Simulation summary

Formula, Symmetry, Case, Theory, Remark, Result
In8GaSn2, Immm, -, r²SCAN, -, reflectance (450 nm) 87 %; reflectance (550 nm) 87 %; reflectance (633 nm) 86 %; reflectance (650 nm) 86 %
C10H16Li4N2O10, P-1, holes, r²SCAN with spin–orbit coupling, "The holes are so heavy that they may hop rather than move in bands, which the calculation assumes", highest power factor over relaxation time (300 K) 3.5 ×10¹⁰ W/(m K² s); highest power factor over relaxation time (600 K) 3.5 ×10¹⁰ W/(m K² s); highest power factor over relaxation time (900 K) 3.5 ×10¹⁰ W/(m K² s)
α-V2O5, Pmmn, Si on V's site, HSE06, -, transition level above valence band (+2/+1) 1.29 eV; transition level below conduction band (+2/+1) 1.97 eV; transition level above valence band (+1/0) 1.80 eV; transition level below conduction band (+1/0) 1.47 eV; transition level above valence band (0/-1) 2.10 eV; transition level below conduction band (0/-1) 1.16 eV
B2 LaMg, Pm-3m, -, r²SCAN, -, resistivity at 300 K 59 μΩ cm
CaCo2Ge2, I4/mmm, -, r²SCAN, -, bulk modulus 86 GPa
MgZr3P4, P2/c, -, r²SCAN, -, wavelength (dip in reflectance) 440 nm; reflectance (dip in reflectance) 34 %
Ag2B2Te2SSe, C2, -, HSE06, -, calculated band gap 1.6 eV
RaH2Cl4, Fddd, -, HSE06, -, calculated band gap 6.8 eV
Sc4Rh, I4/m, -, r²SCAN, -, shear modulus 25.8 GPa; Young's modulus 69.0 GPa; Poisson ratio 0.33; density 4.35 g/cm³; hydrostatic bulk modulus 68.6 GPa; universal anisotropy index 4.3
SrTa2O6 (strontium metatantalate), C2/m, "(110) slab, top layer O, then O and Ta, from the bulk band edges", HSE06, -, surface electron affinity 2.2 eV
Y6NiSe5, C2/m, -, r²SCAN, -, wavelength (dip in reflectance) 390 nm; reflectance (dip in reflectance) 23 %
TaAu, Cmme, under 10 GPa, r²SCAN, -, lowest optical phonon at the zone centre (negative if imaginary) 49.65 cm⁻¹
La3AgSiTe7, P63, -, r²SCAN+rVV10 shifted to the HSE06 gap, -, refractive index at 589 nm (across c) 3.78; refractive index at 589 nm (along c) 3.65
TlGeVTe3, P2_1/m, -, r²SCAN+rVV10, -, volume 29 Å³/atom
Y3PtAu2, P4/mmm, -, r²SCAN, -, volume 22 Å³/atom
Y6AsP2S3, C2/m, -, r²SCAN, -, width of hyperbolic range 0.00 eV; mean interband ε2 from 800 to 2500 nm 2.7
CaPd4Zn2In, R-3m, -, r²SCAN, -, formation energy -0.6 eV/atom
CaZrGe2O7, C2, -, r²SCAN, -, density 4.37 g/cm³
BiMgO2F, P4mm, -, GW (G0W0 from r²SCAN), -, calculated band gap 4.1 eV
TiPt2S2Se4, P3m1, -1.5% biaxial strain parallel to (0001), r²SCAN+D3(BJ), -, lattice constant a 3.565 Å; lattice constant c 16.83 Å; density 7.332 g/cm³; mean distance to the nearest neighbour 2.462 Å; shortest distance from Ti to its first shell of neighbours 2.432 Å; longest distance from Ti to its first shell of neighbours 2.577 Å
HgZnGeS4, I-4, -, r²SCAN shifted to the HSE06 gap, -, refractive index at long wavelengths 2.49; electronic permittivity 6.20; refractive index at 589 nm 2.69; birefringence at long wavelengths 0.005; birefringence at 589 nm 0.032; onset of direct absorption at 1 per μm 2.47 eV
CaGa2SiP2N2, Fmm2, -, r²SCAN, doubtful: the cell and its end members may not have kept one structure, energy of mixing from CaGa2SiN4 and CaGa2SiP4 in the I-42m structure 136.9 meV/atom
cubic Fe(110)/orthorhombic LaCrO3(100) interface, -, -, r²SCAN+rVV10, this method failed a lab check: work of separation, work of separation 2.03 J/m²
HfZrO4 (hafnium zirconate), Pc, "Al_Hf–W_Hf, ordered arrangement of the alloy atoms", PBE0, some electrons of Al_Hf–W_Hf(-4) may be the host's own; Al_Hf–W_Hf(-4) may not be converged, transition level above valence band (-2/-4) 5.55 eV
ZrTi2Pd, P4/mmm, -, MS-B86bl, -, volume 18 Å³/atom
Ca2Pd3Ag14, R-3m, (10-11) surface, RPBE, "on (10−11), C next to Pd, O to Ag and Ca", barrier to splitting gaseous CO2 in RPBE 1.09 eV; barrier to splitting adsorbed CO2 in RPBE 1.55 eV; transition-state energy for splitting CO2 in RPBE 1.09 eV; energy of CO2's fragments side by side in RPBE 0.52 eV
Sr2Co2As2N, C2/m, -, r²SCAN, "With all its spins parallel, the crystal lies 88 meV per spin above this order in r2SCAN, which is far less than in the model. So its spins don't follow the model, and none of these values can be relied on", Curie Weiss temperature -721 K
SrAg2Sn3, P6/mmm, -, MACE-MPA-0 (machine-learned potential), without LO-TO splitting, highest zone-center phonon 124 cm-1
Sr2RuRhSi2, P-4m2, -, r²SCAN, -, interband ε2 (0.5 eV) 10; interband ε2 (0.75 eV) 17; interband ε2 (1 eV) 25; interband ε2 (1.25 eV) 19; interband ε2 (1.5 eV) 15; interband ε2 (2 eV) 9.2
MnRhTiSe4, Cm, -, r²SCAN, -, "electrons per atom (filled shells, Se 4p) 4.6; band centre from the Fermi level (filled shells, Se 4p) -4.05 eV"
ZrTiAg, P4/nmm, -, r²SCAN, -, elastic constant (C11) 144 GPa; elastic constant (C12) 100 GPa; elastic constant (C13) 83.8 GPa; elastic constant (C33) 167 GPa; elastic constant (C44) 48.0 GPa; elastic constant (C66) 62.6 GPa
Y4CuAg2Al, R-3m, -, r²SCAN, -, elastic constant (C11) 110 GPa; elastic constant (C12) 59.0 GPa; elastic constant (C13) 44.2 GPa; elastic constant (C33) 123 GPa; elastic constant (C44) 28.1 GPa; elastic constant (C14) -8.5 GPa